[r2SCAN+D3(BJ)] YFBr2 [#194]: volume of the conventional unit cell = 190.0 Å³, number of formula units Z = 2, volume per atom = 23.75 Å³
[DFT-r2SCAN] KIrPtSiAs [#44]: unit cell volume (Z = 2) = 216.4 Å³
[Stillinger-Weber (force field)] Cd7S2Te5 [#160]: volume of the conventional unit cell (hexagonal axes, Z = 3) = 1309 Å³
[DFT-PBEsol] hexagonal close-packed Pt: conventional cell volume (2 atoms) = 30.23 Å³
[SG4] NiCdC6N6 [Fm-3m]: cell volume (Z = 4) = 1213 Å³, volume per atom = 21.65 Å³
[DFT-PBE] Hg2SeTe [#160]: cell volume V (hexagonal axes) = 405.7 Å³, number of formula units Z = 3, volume per atom = 33.81 Å³
[DFT (LDA)] Cs2KRhH6 [#225]: unit cell volume = 634.0 Å³, number of atoms in the cell = 40
[DFT-r2SCAN] Fe5Ir4 [#139]: cell volume = 238.9 Å³, number of formula units Z = 2, volume per atom = 13.27 Å³
[DFT-r2SCAN] LiPdTe [#216]: volume of the conventional unit cell (Z = 4) = 237.4 Å³
[r2SCAN+rVV10] VCl3 [#193]: unit cell volume (8 atoms) = 188.5 Å³
[DFT-r2SCAN] ScRuSn [#189]: unit cell volume = 166.9 Å³, number of formula units Z = 3
[DFT-r2SCAN] LiBaTaS4 [I-4]: cell volume V = 381.6 Å³, number of formula units Z = 2